Computed values

With rVV10, we obtain for rhombohedral SnGe3C6 [R3m, no. 160] a unit cell volume (hexagonal axes) of 368.2 Å³, a number of atoms in the cell of 30 and a volume per atom of 12.27 Å³.
Calculations on Cu4TiTe4 [I-42m] with r2SCAN yield a unit cell volume (18 atoms) of 427.7 Å³.